crystal, symmetry, method, result
Mg4CdZnO6, P-3m1, PET-OMat-S (machine-learned potential), unit cell volume (Z = 1) 124.7 Å³
PtMo, Pm-3m, DFT (PBE), cell volume (2 atoms) 31.98 Å³; volume per atom 15.99 Å³